First-principles data

AlCrAsO6 in P-31c by r2SCAN+U → imaginary part of the interband dielectric function at 0.5 eV 13, imaginary part of the interband dielectric function at 0.75 eV 4.1, imaginary part of the interband dielectric function at 1 eV 1.9, imaginary part of the interband dielectric function at 1.25 eV 1.3, imaginary part of the interband dielectric function at 1.5 eV 0.97, imaginary part of the interband dielectric function at 2 eV 1.3
Y4RhAg3 in P4/mmm by r2SCAN → imaginary part of the interband dielectric function at 0.5 eV 67, imaginary part of the interband dielectric function at 0.75 eV 35, imaginary part of the interband dielectric function at 1 eV 18, imaginary part of the interband dielectric function at 1.25 eV 9.3, imaginary part of the interband dielectric function at 1.5 eV 6.5, imaginary part of the interband dielectric function at 2 eV 6.5
La2Mg3Ag in Pmm2 by r2SCAN → imaginary part of the interband dielectric function at 3 eV 7.7, imaginary part of the interband dielectric function at 5 eV 4.9
Hf2ZrO in Pnna by r2SCAN → imaginary part of the interband dielectric function at 3 eV 14, imaginary part of the interband dielectric function at 5 eV 8.1
WMo2Cr in P4/mmm by r2SCAN → imaginary part of the interband dielectric function at 3 eV 24, imaginary part of the interband dielectric function at 5 eV 19
Nb2CAs MAX phase by r2SCAN → imaginary part of the interband dielectric function at 0.5 eV 17, imaginary part of the interband dielectric function at 0.75 eV 26, imaginary part of the interband dielectric function at 1 eV 40, imaginary part of the interband dielectric function at 1.25 eV 37, imaginary part of the interband dielectric function at 1.5 eV 29, imaginary part of the interband dielectric function at 2 eV 21
Rh8SnGe2 in Immm by r2SCAN → imaginary part of the interband dielectric function at 3 eV 13, imaginary part of the interband dielectric function at 5 eV 6.7
Zr2FeGe2 in P4/mbm by r2SCAN → imaginary part of the interband dielectric function at 0.5 eV 58, imaginary part of the interband dielectric function at 0.75 eV 41, imaginary part of the interband dielectric function at 1 eV 28, imaginary part of the interband dielectric function at 1.25 eV 26, imaginary part of the interband dielectric function at 1.5 eV 22, imaginary part of the interband dielectric function at 2 eV 16
La4SiPSe2 in P2/m by r2SCAN+rVV10 → imaginary part of the interband dielectric function at 3 eV 7.5, imaginary part of the interband dielectric function at 5 eV 7.4
CaMgBi2 in I4/mmm by r2SCAN+rVV10 → imaginary part of the interband dielectric function at 0.5 eV 8.3, imaginary part of the interband dielectric function at 0.75 eV 5.5, imaginary part of the interband dielectric function at 1 eV 5.7, imaginary part of the interband dielectric function at 1.25 eV 3.1, imaginary part of the interband dielectric function at 1.5 eV 2.9, imaginary part of the interband dielectric function at 2 eV 5.0
Mg5Si3 in P4/ncc by r2SCAN → imaginary part of the interband dielectric function at 3 eV 27, imaginary part of the interband dielectric function at 5 eV 4.7
VRh3Zn2 in P4/mmm by r2SCAN → imaginary part of the interband dielectric function at 0.5 eV 66, imaginary part of the interband dielectric function at 0.75 eV 45, imaginary part of the interband dielectric function at 1 eV 39, imaginary part of the interband dielectric function at 1.25 eV 32, imaginary part of the interband dielectric function at 1.5 eV 28, imaginary part of the interband dielectric function at 2 eV 29
SrIr4Ge6 in I-42m by r2SCAN → imaginary part of the interband dielectric function at 3 eV 19, imaginary part of the interband dielectric function at 5 eV 9.7
Ba2AlSn3 in Cm by r2SCAN → imaginary part of the interband dielectric function at 3 eV 16, imaginary part of the interband dielectric function at 5 eV 6.5
V2MoGe in P42/mmc by r2SCAN → imaginary part of the interband dielectric function at 3 eV 24, imaginary part of the interband dielectric function at 5 eV 9.4
CaScAgIn in F-43m by r2SCAN → imaginary part of the interband dielectric function at 0.5 eV 59, imaginary part of the interband dielectric function at 0.75 eV 30, imaginary part of the interband dielectric function at 1 eV 14, imaginary part of the interband dielectric function at 1.25 eV 11, imaginary part of the interband dielectric function at 1.5 eV 11, imaginary part of the interband dielectric function at 2 eV 11
MgIn2Ga in P4/mmm by r2SCAN → imaginary part of the interband dielectric function at 0.5 eV 75, imaginary part of the interband dielectric function at 0.75 eV 135, imaginary part of the interband dielectric function at 1 eV 115, imaginary part of the interband dielectric function at 1.25 eV 49, imaginary part of the interband dielectric function at 1.5 eV 28, imaginary part of the interband dielectric function at 2 eV 19
Sc2Pd3Sn in P-3m1 by r2SCAN → imaginary part of the interband dielectric function at 3 eV 8.5, imaginary part of the interband dielectric function at 5 eV 14
Sr2ZnAl3 in Cm by r2SCAN → imaginary part of the interband dielectric function at 0.5 eV 23, imaginary part of the interband dielectric function at 0.75 eV 19, imaginary part of the interband dielectric function at 1 eV 20, imaginary part of the interband dielectric function at 1.25 eV 21, imaginary part of the interband dielectric function at 1.5 eV 26, imaginary part of the interband dielectric function at 2 eV 30
Sr2RhPdH6 in I4/mmm by r2SCAN → imaginary part of the interband dielectric function at 0.5 eV 0.18, imaginary part of the interband dielectric function at 0.75 eV 5.0, imaginary part of the interband dielectric function at 1 eV 26, imaginary part of the interband dielectric function at 1.25 eV 30, imaginary part of the interband dielectric function at 1.5 eV 17, imaginary part of the interband dielectric function at 2 eV 5.1
Zr3Zn in Pmma by r2SCAN → imaginary part of the interband dielectric function at 0.5 eV 90, imaginary part of the interband dielectric function at 0.75 eV 61, imaginary part of the interband dielectric function at 1 eV 48, imaginary part of the interband dielectric function at 1.25 eV 35, imaginary part of the interband dielectric function at 1.5 eV 29, imaginary part of the interband dielectric function at 2 eV 21
Yb2PdGe6 in Cmce by r2SCAN → imaginary part of the interband dielectric function at 3 eV 17, imaginary part of the interband dielectric function at 5 eV 9.4
SrMnSbO6 in P312 by r2SCAN+U → imaginary part of the interband dielectric function at 3 eV 0.85, imaginary part of the interband dielectric function at 5 eV 3.0
Ca2LaZn2Ge2 in R-3m by r2SCAN+rVV10 → imaginary part of the interband dielectric function at 0.5 eV 28, imaginary part of the interband dielectric function at 0.75 eV 29, imaginary part of the interband dielectric function at 1 eV 19, imaginary part of the interband dielectric function at 1.25 eV 14, imaginary part of the interband dielectric function at 1.5 eV 15, imaginary part of the interband dielectric function at 2 eV 16